wurtzite AlN (P63mc), Si on Al's site next to a vacancy of Al; HSE06 (remark: shallow levels aren't counted); highest stable charge state q_max: 2 e; q_min (most negative stable charge): -2 e
sinoite (disilicon dinitride oxide), hydrogen in an interstitial position next to hydrogen in an interstitial position (H_i–H_i); HSE06 (remark: shallow levels aren't counted); highest stable charge state q_max: 2 e
β-silicon nitride (#176), substitutional magnesium impurity at the silicon site next to a substitutional magnesium impurity at the silicon site (Mg_Si–Mg_Si); HSE06 (remark: the host may rearrange around Mg_Si–Mg_Si(+1); a lower state of Mg_Si–Mg_Si(+1) may be missing; shallow levels aren't counted); highest stable charge state q_max: 1 e
zinc-blende InP (F-43m), interstitial H; HSE06 (remark: shallow levels aren't counted); highest stable charge state q_max: 1 e; q_min (most negative stable charge): -1 e
hexagonal La2O3 (P-3m1), Si on La's site; HSE06 (remark: shallow levels aren't counted); highest stable charge state q_max: 1 e; q_min (most negative stable charge): -1 e
IGZO (#10), substitutional nitrogen impurity at the oxygen site next to a substitutional lithium impurity at the zinc site (N_O–Li_Zn), an ordered alloy; HSE06 (remark: the host may rearrange around Li_Zn–N_O(+6); Li_Zn–N_O(+6) may not be converged; shallow levels aren't counted); highest stable charge state q_max: 6 e
monoclinic zirconium dioxide (#14), hydrogen in an interstitial position next to a zirconium vacancy (H_i–V_Zr); HSE06 (remark: the host may rearrange around v_Zr–H_i(+1); shallow levels aren't counted); highest stable charge state q_max: 1 e
zircon (ZrSiO4), oxygen vacancy next to a substitutional phosphorus impurity at the silicon site (V_O–P_Si); HSE06 (remark: shallow levels aren't counted); highest stable charge state q_max: 3 e; q_min (most negative stable charge): -3 e
monoclinic gallium(III) oxide, substitutional magnesium impurity at the gallium site (Mg_Ga); HSE06 (remark: shallow levels aren't counted); highest stable charge state q_max: 1 e; q_min (most negative stable charge): -1 e
2H-molybdenum disulphide, molybdenum vacancy next to a substitutional oxygen impurity at the sulfur site (V_Mo–O_S); HSE06 (remark: shallow levels aren't counted); highest stable charge state q_max: 0 e; q_min (most negative stable charge): -2 e
wurtzite zinc oxide, substitutional sulfur impurity at the oxygen site next to a substitutional sulfur impurity at the oxygen site (S_O–S_O); HSE06 (remark: shallow levels aren't counted); highest stable charge state q_max: 2 e; q_min (most negative stable charge): 0 e
C (Fd-3m), Sn on C's site next to interstitial C; HSE06 (remark: Sn_C–C_i(+1) may not be converged; shallow levels aren't counted); highest stable charge state q_max: 1 e
rutile SnO2 (P42/mnm), Nb on Sn's site next to Sb on Sn's site; HSE06 (remark: shallow levels aren't counted); highest stable charge state q_max: 2 e; q_min (most negative stable charge): 1 e
alpha-quartz silica, hydrogen in an interstitial position next to a substitutional carbon impurity at the silicon site (H_i–C_Si); HSE06 (remark: shallow levels aren't counted); highest stable charge state q_max: 1 e; q_min (most negative stable charge): -1 e
sapphire (aluminum oxide), oxygen vacancy next to a substitutional yttrium impurity at the aluminum site (V_O–Y_Al); HSE06 (remark: a lower state of Y_Al–v_O(+3) may be missing; shallow levels aren't counted); highest stable charge state q_max: 3 e
bromellite (beryllium oxide), substitutional lithium impurity at the beryllium site next to a substitutional fluorine impurity at the oxygen site (Li_Be–F_O); HSE06 (remark: shallow levels aren't counted); highest stable charge state q_max: 1 e; q_min (most negative stable charge): -2 e
monoclinic hafnia, nitrogen in an interstitial position next to a substitutional tin impurity at the hafnium site (N_i–Sn_Hf); HSE06 (remark: Sn_Hf–N_i(+5) may not be converged; shallow levels aren't counted); highest stable charge state q_max: 5 e
ordered Hf0.5Zr0.5O2 (#7), substitutional gallium impurity at the hafnium site next to a substitutional fluorine impurity at the oxygen site (Ga_Hf–F_O), an ordered alloy; HSE06 (remark: shallow levels aren't counted); highest stable charge state q_max: 1 e